BaAgZnIn [R3m] by r²SCAN -> unit cell volume (hexagonal axes) 340.6 Å³, number of atoms in the cell 12
Sc3AlN4 [R-3m] by r²SCAN -> unit cell volume (hexagonal axes) 255.8 Å³, number of formula units Z 3
SiC [P-6m2] by GGA-PBEsol -> unit cell volume (2 atoms) 17.90 Å³, volume per atom 8.952 Å³
Mn₂TiTe₄ [Cmmm] by r²SCAN -> unit cell volume (14 atoms) 379.8 Å³, volume per atom 27.13 Å³
beta-LiPb [Pm-3m] by MACE-MPA-0 (machine-learned potential) -> unit cell volume (2 atoms) 45.70 Å³
Ca2AuGa5 [Cmcm] by r²SCAN -> unit cell volume 650.9 Å³, number of formula units Z 4
Ba₃SrNi₄Si₄ [I4mm] by MACE-MPA-0 (machine-learned potential) -> unit cell volume 641.2 Å³, number of formula units Z 2
BaFeO₃ [Pm-3m] by GGA-PBEsol -> unit cell volume (Z = 1) 58.65 Å³
Mg₆CdMnGa₈Al₈O₃₂ [P1] by r²SCAN -> unit cell volume 551.6 Å³, number of formula units Z 1
Th7Fe3 [P63mc] by GGA-PBE -> unit cell volume 506.0 Å³, number of atoms in the cell 20
CoNi₃GeSi₃ [Pm] by MACE-MPA-0 (machine-learned potential) -> unit cell volume (8 atoms) 98.67 Å³
α-Mg₂P₂O₇ [P2₁/c] by MACE-MPA-0 (machine-learned potential) -> unit cell volume (44 atoms) 493.1 Å³